Compound & Symmetry & System & Theory & Remark & Result \\
\hline
YTiSi & P4/nmm & - & r²SCAN & - & states at the Fermi level 0.40 per eV per atom \\
SrMg3Au3 & P63/m & - & r²SCAN & - & quadrupole coupling size (Mg) 6.90 MHz; highest NQR line (Mg) 2.06 MHz \\
Ca3VN3 & Cmcm & - & r²SCAN + SOC & The undoped crystal's own electrons and holes change the coefficient by 10 μV/K or more up to 10¹⁹ per cm³ at 900 K, and the second set's often at heavier doping and lower temperature too. Those values hang on the gap, and on giving electrons and holes the same relaxation time. r2SCAN usually makes a gap too narrow. HSE06 gives these bands a gap of 1.89 eV & undoped Seebeck coefficient with scattering by density of states (600 K) -578 μV/K; undoped Seebeck coefficient with scattering by density of states (900 K) -233 μV/K \\
ilmenite-type ZnTiO$_3$ & - & Mo$_{\mathrm{Ti}}$, 1 in 8 & r²SCAN+rVV10 & doubtful: the run may have ended in a false, metastable or unconverged electronic or spin state & largest spin moment on one atom 1.133 μB \\